Simulation summary

ZnWO4(010) surface (space group C2/c), terminated by 2 O over Zn, from the bulk band edges by HSE06 hybrid DFT -> conduction band minimum below the vacuum level 4.03 eV
CaLa3Cd4Si4 (space group C2/m) by r2SCAN meta-GGA -> ρ 5.680 g/cm³, average distance from each atom to its closest neighbor 2.821 Å, length of lattice vector a 18.93 Å, length of lattice vector b 4.460 Å, c-axis length 7.708 Å, lattice angle β of the conventional cell 113.7 °
CaIrSi2 (space group Cmcm) by r2SCAN meta-GGA -> modulus of rigidity 41.2 GPa, tensile modulus 110 GPa, ν 0.34, ρ 6.55 g/cm³, bulk modulus of elasticity 112 GPa, universal elastic anisotropy (AU) 0.42
As4Te3Se3 (space group R3m) by strained cells' levels (r2SCAN, without spin-orbit coupling) -> deformation potential E_def of the valence band 2.4 eV
Hf2Cr2C3 (space group C2/m) by r2SCAN meta-GGA -> magnetic moment 0.00 μB/atom
B1 BaSe, F on the Se site (F_Se) by r2SCAN+rVV10 with HSE06 band edges -> ε(+/0) − Ev 2.77 eV, Ec − ε(+/0) 0.04 eV
Sc2Mg5Zr (space group Amm2) by r2SCAN meta-GGA -> ΔHf 0.00 eV per atom
Zr5TaC2N4 (space group P-6m2) by r2SCAN-L -> DOS near EF (about ±0.4 eV) 0.257 states/eV per atom